Calculated properties

rhombohedral Y-U-Ni compound YU2Ni9 (R-3m) by r2SCAN => unit cell volume (hexagonal axes) 496.1 Å³, number of formula units Z 3, volume per atom 13.78 Å³